Calculated properties

DFT (LDA) run on zinc tin selenide (ZnSnSe) (space group P3m1, No. 156) finished: density of states within about 0.2 eV of the Fermi level = 0.335 states/eV per atom, mean Fermi velocity = 8.623 10⁵ m/s, shear modulus (Hill average) = 29.64 GPa, Young's modulus (Hill average) = 76.87 GPa, elastic constant C11 = 102.8 GPa, elastic constant C12 = 31.69 GPa
r2SCAN+rVV10 run on tetragonal GeO2(100)/tetragonal CdSnP2(110) finished: work of separation = 0.741 J/m², shortest distance across = 2.12 Å, interface dipole = 1.31 eV
DFT (r2SCAN) run on alpha-V5As3 (remark: With all its spins parallel, the crystal lies 16 meV per spin above this order in r2SCAN, which is far less than in the model. So its spins don't follow the model, and none of these values can be relied on) finished: Neel temperature = 243 K, mean field temperature = 589 K, Curie Weiss temperature = -687 K, magnon bandwidth = 287 meV, fastest magnon speed = 53 km/s
DFT (r2SCAN) run on EuPd2Sb2 (space group P4/nmm) finished: electrons per atom (filled shells, Eu 5d) = 1.6, electrons per atom (filled shells, Eu 4f) = 6.9, band centre from the Fermi level (filled shells, Eu 4f) = -0.36 eV, electrons per atom (filled shells, Pd 4d) = 9.3, band centre from the Fermi level (filled shells, Pd 4d) = -3.36 eV, electrons per atom (filled shells, Sb 5s) = 1.6
hybrid DFT (HSE06) run on CaMg(AsO4)F (space group C2/c), interstitial H finished: transition level above valence band (+1/-1) = 4.45 eV, transition level below conduction band (+1/-1) = 1.86 eV
r2SCAN+rVV10 run on monoclinic Al2O3(100)/orthorhombic KNbO3(100) finished: work of separation = 0.83 J/m², shortest distance across = 1.95 Å, interface dipole = 2.73 eV
hybrid DFT (HSE06) run on MgGeN2 (space group I-42d, No. 122), C at the N position finished: transition level above valence band (+3/+1) = 0.50 eV, transition level below conduction band (+3/+1) = 3.46 eV, transition level above valence band (+1/0) = 0.51 eV, transition level below conduction band (+1/0) = 3.45 eV, transition level above valence band (0/-1) = 2.01 eV, transition level below conduction band (0/-1) = 1.95 eV
r2SCAN+rVV10 run on lutetium copper oxide (LuCuO2) (space group R-3m, No. 166), (11-20) surface, 5.1 Å film finished: surface electron affinity = 2.07 eV
hybrid DFT (HSE06) run on PdCuGa2 intermetallic (space group P4/mmm, No. 123), on the lattice of PdCuAl2 finished: density of states within about 0.2 eV of the Fermi level = 0.165 states/eV per atom
hybrid DFT (HSE06) run on Nb3VPt8 intermetallic (space group Immm, No. 71) finished: formation energy = -0.77 eV per atom
r2SCAN+rVV10 with HSE06 band edges run on GaAlSb2 (space group R3m), Si on Al's site, in the growth that favours it most finished: formation energy with Fermi level in mid gap = 0.69 eV
DFT (r2SCAN) run on GeV4Se4S4 (space group F-43m, No. 216) finished: interband ε2 (0.5 eV) = 2.9, interband ε2 (0.75 eV) = 12, interband ε2 (1 eV) = 9.3, interband ε2 (1.25 eV) = 9.3, interband ε2 (1.5 eV) = 10, interband ε2 (2 eV) = 4.4
DFT (r2SCAN) run on Sn3InGe11C3 (space group P1, No. 1), close pair finished: density of states within about 0.4 eV of the Fermi level = 0.212 states/eV per atom
hybrid DFT (HSE06) run on Mg2Zn3S2O3 (space group P1) finished: formation energy = -1.61 eV per atom
r2SCAN+U run on NaPu(PO4)2 (space group C2/m) finished: mean Bader basin volume (Na) = 9.6 Å³, mean Bader basin volume (Pu) = 14.8 Å³, mean Bader basin volume (P) = 3.0 Å³, mean Bader basin volume (O) = 17.2 Å³
DFT (r2SCAN) run on copper nickel oxide (CuNi3O6) (space group Cmmm, No. 65), neutral vacancy on the O sublattice finished: change of the net moment by a vacancy = -2.1 μB